DFT results

Calculations on VSn2PtS8 in P2/m with rev-vdW-DF2 yield a volume of the conventional unit cell (Z = 1) of 246.0 Å³ and a volume per atom of 20.50 Å³.
Calculations on triclinic C6H11NS5 in P1 with rVV10 yield a cell volume V of 266.7 Å³ and a number of atoms in the cell of 23.